First-principles data

[DFT-r2SCAN] Au2 Ge1 Mn1 in Pmma, #51: magnitude of the Ge quadrupole coupling constant = 29.6 MHz, highest-frequency Ge NQR line = 4.62 MHz